HfZr3C4 (space group Pm-3m) by AM05 -> unit cell volume (8 atoms) 100.4 Å³
SrLaAgSe₃ (strontium lanthanum silver selenide) (space group Cmcm) by DFT-PBEsol -> unit cell volume (Z = 4) 635.3 Å³, volume per atom 26.47 Å³
AgMo3 (space group Pm-3m) by DFT (LDA) -> unit cell volume 60.04 Å³, number of formula units Z 1
CaRu2Se5 (space group P21) by DFT (r2SCAN) -> unit cell volume (Z = 4) 646.4 Å³